Simulation summary

According to r2SCAN+U+rVV10, MnCr2O8 (No. 147) has a single-layer total magnetization of 3 μB per formula unit, a monolayer thickness excluding van der Waals radii of 6.39 Å, a layer strain upon isolation from the bulk of -0.7 %, an interlayer distance in the bulk crystal of 6.62 Å and a min. interlayer contact length of 2.88 Å.